Calculated properties

Q: What does DFT-LDA give for YLiSTe (R-3m)?
A: The cell volume (hexagonal axes) is 564.5 Å³ and the number of formula units Z is 6.

Task: estimate the r2SCAN meta-GGA result for Rb6PdGe4Cl24 (C2/m).
Answer: cell volume 2157 Å³ and number of formula units Z 2

Q: What does Stillinger-Weber (force field) give for Cd2Zn2S3Te (R3m)?
A: The cell volume (hexagonal axes) is 577.1 Å³, the number of formula units Z is 3 and the volume per atom is 24.04 Å³.

Task: estimate the r2SCAN meta-GGA result for SrPdBi (P63/mmc).
Answer: cell volume (6 atoms) 173.3 Å³

Q: What does DFT (PBEsol) give for SrCaO2 (P-6m2)?
A: The cell volume (4 atoms) is 60.34 Å³.

Q: What does DFT (PBEsol) give for Na2PdH2 (I4/mmm)?
A: The cell volume (10 atoms) is 139.6 Å³.

Task: estimate the MACE-MPA-0 (machine-learned potential) result for Sc2IrCo (Fm-3m).
Answer: cell volume 259.6 Å³ and number of atoms in the cell 16

Q: What does PET-OMAD-S (machine-learned potential) give for NbNiGe2Si2 (C2)?
A: The cell volume (Z = 2) is 173.6 Å³.

Q: What does DFT (PBEsol) give for CaAlSiH (P3m1)?
A: The cell volume (Z = 1) is 66.91 Å³ and the volume per atom is 16.73 Å³.

Q: What does r2SCAN meta-GGA give for Ti2Nb3B6 (Cmmm)?
A: The cell volume (Z = 2) is 230.1 Å³.

Task: estimate the DFT (PBEsol) result for TaNbRu2Co2 (Imm2).
Answer: cell volume 164.5 Å³ and number of formula units Z 2

Q: What does r²SCAN+SOC give for Ga4PSb3 (P3m1)?
A: The cell volume is 213.0 Å³ and the number of atoms in the cell is 8.

Task: estimate the r2SCAN meta-GGA result for Mg8AgSn2 (C2/m).
Answer: cell volume (22 atoms) 490.2 Å³ and volume per atom 22.28 Å³

Q: What does PET-OMat-S (machine-learned potential) give for InScN2 (Cm)?
A: The cell volume is 367.0 Å³, the number of formula units Z is 6 and the volume per atom is 15.29 Å³.

Task: estimate the PET-OMat-S+D3(BJ) (machine-learned potential) result for CuGaI4 (P2/m).
Answer: cell volume 181.0 Å³ and number of atoms in the cell 6

Q: What does r2SCAN meta-GGA give for Cs2OsBr6 (Fm-3m)?
A: The cell volume (36 atoms) is 1248 Å³.

Q: What does r2SCAN meta-GGA give for LiMg3Pb2 (Ibam)?
A: The cell volume (Z = 4) is 568.1 Å³.

Q: What does r2SCAN meta-GGA give for HfAsP (P4/nmm)?
A: The cell volume (Z = 2) is 104.7 Å³.

Task: estimate the r2SCAN meta-GGA result for PbSrSn2O6 (P4/mmm).
Answer: cell volume (Z = 1) 135.2 Å³

Q: What does PET-OMat-S (machine-learned potential) give for RuPt2Al3 (P2/m)?
A: The cell volume is 85.13 Å³ and the number of atoms in the cell is 6.

Task: estimate the PET-OMAD-S+D3(BJ) (machine-learned potential) result for In5As4Sb (R3m).
Answer: cell volume (hexagonal axes, 30 atoms) 855.7 Å³

Q: What does PET-OMat-S (machine-learned potential) give for NaLiTiF6 (P312)?
A: The cell volume is 108.2 Å³ and the number of formula units Z is 1.

Q: What does r²SCAN+U give for WO3 (P6mm)?
A: The cell volume (12 atoms) is 182.0 Å³ and the volume per atom is 15.17 Å³.

Q: What does PET-MAD-S 1.6 (machine-learned potential) give for Pb2SrHf2O7 (I4/mmm)?
A: The cell volume is 354.9 Å³, the number of formula units Z is 2 and the volume per atom is 14.79 Å³.